First-principles data

We ran PBE+D3(BJ) on Bi1 S1 Sb1 Te2 (R3m, No. 160) and found that its unit-cell volume (hexagonal axes, 15 atoms) is 443.0 Å³.
We ran r2SCAN meta-GGA on intermetallic La2In (Cmcm, No. 63) and found that its unit-cell volume (12 atoms) is 380.8 Å³.
We ran r2SCAN meta-GGA on Au1 N2 P1 (Fdd2, No. 43) and found that its unit-cell volume is 361.3 Å³ and its number of atoms in the cell is 32.
We ran PET-MAD-S 1.6 (machine-learned potential) on Al4 P1 Sb3 (Pmm2, No. 25) and found that its unit-cell volume is 216.0 Å³ and its number of formula units Z is 1.
When VMnFeMg (P42/mmc) is calculated with r²SCAN+rVV10 (remark: doubtful), the unit-cell volume (Z = 2) is 117.6 Å³ and the volume per atom is 14.69 Å³.
We ran r2SCAN meta-GGA on the hafnium manganese arsenide HfMnAs2 (P-3m1, No. 164) and found that its unit-cell volume is 76.24 Å³, its number of formula units Z is 1 and its volume per atom is 19.06 Å³.
We ran r2SCAN meta-GGA on Ag3 H1 O8 Se2 (Cc, No. 9) and found that its unit-cell volume is 751.5 Å³ and its number of atoms in the cell is 56.
When Li2FeIO6 (R-3) is calculated with r²SCAN+U, the unit-cell volume (hexagonal axes, Z = 3) is 299.7 Å³ and the volume per atom is 9.990 Å³.
When Br2 C12 Pr1 (Imma, No. 74) is calculated with r²SCAN+rVV10, the unit-cell volume is 884.4 Å³ and the number of atoms in the cell is 60.
We ran optB86b-vdW on NbF4 (niobium tetrafluoride) (I4/mmm, No. 139) and found that its unit-cell volume (10 atoms) is 133.8 Å³.
When intermetallic Pd5Ag2ZnSn2 (R-3m, No. 166) is calculated with r2SCAN meta-GGA, the unit-cell volume (hexagonal axes, 30 atoms) is 489.0 Å³.
We ran r2SCAN meta-GGA on La5O5(O2)3 (Cm) and found that its unit-cell volume is 506.9 Å³ and its number of atoms in the cell is 32.